## YFeSi (yttrium iron silicide) in #129, (100) facet, 8.0 Å slab
PBEsol+DMFT results
electronic specific-heat coefficient γ: 21.867 mJ/(mol K²)